Simulation summary

[r²SCAN+D4] Mg2KInS4 in I-42m, No. 121, on the lattice of Mg2AgInS4: lowest zone-centre optic mode frequency (negative when imaginary) = 36.70 cm-1, average high-frequency dielectric constant = 4.005, directionally averaged long-wavelength refractive index = 2.001, optical birefringence (extraordinary minus ordinary) = 0.086
[r²SCAN+rVV10] KPrSiS4 in P2_1, No. 4: elastic constant C46 = -0.9 GPa